{"formula": "LaAg2SbTe3S", "sg": "Pm, #6", "xc": "PET-OMat-S+D3(BJ) (machine-learned potential)", "ΔE_f [eV/atom]": -0.60}
{"formula": "C6H18ClN3O7S", "sg": "P31c, #159", "xc": "r2SCAN+rVV10", "ΔE_f [eV/atom]": -0.65}
{"formula": "Mn8Mo3Hf", "sg": "P3m1, #156", "xc": "r2SCAN", "ΔE_f [eV/atom]": 0.03}
{"formula": "YbP5", "sg": "P21/m", "xc": "r2SCAN", "ΔE_f [eV/atom]": -0.53}
{"formula": "VSn2SSe5", "sg": "P3m1, #156", "xc": "TM", "remark": "doubtful: it includes the strain energy of another functional's geometry", "ΔE_f [eV/atom]": -0.51}
{"formula": "BiInK2I6", "sg": "R3, #146", "xc": "r2SCAN", "ΔE_f [eV/atom]": -1.13}
{"formula": "V2Cr2Mo", "sg": "Amm2", "xc": "PBEsol", "ΔE_f [eV/atom]": -0.07}
{"formula": "PtCoFeV", "sg": "Pmmm, #47", "xc": "r2SCAN", "ΔE_f [eV/atom]": -0.32}
{"formula": "SnZn2In3", "sg": "P4/mmm, #123", "xc": "r2SCAN", "ΔE_f [eV/atom]": 0.14}
{"formula": "Pb3BeS2Te2", "sg": "R3m, #160", "xc": "PBEsol", "ΔE_f [eV/atom]": -0.27}
{"formula": "Ca3IrC4", "sg": "C2/m", "xc": "r2SCAN", "ΔE_f [eV/atom]": -0.29}
{"formula": "In4PNSb2", "sg": "R3m", "xc": "PET-OMAD-S (machine-learned potential)", "ΔE_f [eV/atom]": 0.14}
{"formula": "La4MgTe7", "sg": "Cm", "xc": "r2SCAN+rVV10", "ΔE_f [eV/atom]": -1.68}
{"formula": "Ge6SSe4Te", "sg": "P3m1, #156", "xc": "LDA", "remark": "doubtful: it includes the strain energy of another functional's geometry", "ΔE_f [eV/atom]": -0.23}
{"formula": "KAgBeCl4", "sg": "P21/m", "xc": "r2SCAN+rVV10", "ΔE_f [eV/atom]": -1.60}
{"formula": "AgBa2C", "sg": "P-1, #2", "xc": "r2SCAN", "ΔE_f [eV/atom]": -0.17}
{"formula": "SiSeO", "sg": "I212121, #24", "xc": "PBEsol", "ΔE_f [eV/atom]": -1.50}
{"formula": "WNb5Li5O18", "sg": "P1, #1", "xc": "HSE06", "ΔE_f [eV/atom]": -2.55}
{"formula": "Al3Y2Si2", "sg": "C2/m, #12", "xc": "r2SCAN", "ΔE_f [eV/atom]": -0.59}
{"formula": "Al2Ga3Lu", "sg": "P-3m1, #164", "xc": "MACE-MPA-0 (machine-learned potential)", "ΔE_f [eV/atom]": -0.26}
{"formula": "Zn3BeTe4", "sg": "P-43m", "xc": "r2SCAN+rVV10", "ΔE_f [eV/atom]": -0.50}
{"formula": "Ga5CuZr", "sg": "P4/mmm, #123", "xc": "r2SCAN", "ΔE_f [eV/atom]": -0.26}
{"formula": "SnZrLaKO6", "sg": "I-4, #82", "xc": "MACE-MPA-0 (machine-learned potential)", "ΔE_f [eV/atom]": -2.78}
{"formula": "ZnIr2Rh5", "sg": "I4/mmm, #139", "xc": "r2SCAN", "ΔE_f [eV/atom]": -0.08}
{"formula": "Bi2InSe4", "sg": "Pbam, #55", "xc": "OFR2", "remark": "doubtful: it includes the strain energy of another functional's geometry", "ΔE_f [eV/atom]": -0.37}
{"formula": "Gd2Ti0.5Sn1.5O7", "sg": "Fd-3m", "case": "random alloy", "xc": "r2SCAN", "ΔE_f [eV/atom]": -3.00}
{"formula": "ZnCo4Zr3", "sg": "R-3m, #166", "xc": "r2SCAN+rVV10", "ΔE_f [eV/atom]": -0.28}
{"formula": "ZrAg2SeS2", "sg": "C2/m, #12", "xc": "r2SCAN", "ΔE_f [eV/atom]": -0.89}
{"formula": "NbTi2Sc3N6", "sg": "C2/m, #12", "xc": "r2SCAN", "ΔE_f [eV/atom]": -1.96}
{"formula": "AlPtLaN", "sg": "P4/nmm, #129", "xc": "r2SCAN", "ΔE_f [eV/atom]": -1.35}
{"formula": "Zr6N5O", "sg": "C2/m, #12", "xc": "BEEF-vdW", "remark": "doubtful: it includes the strain energy of another functional's geometry", "ΔE_f [eV/atom]": -1.82}
{"formula": "Al2PAs", "sg": "R-3m, #166", "xc": "optB88-vdW", "ΔE_f [eV/atom]": -0.39}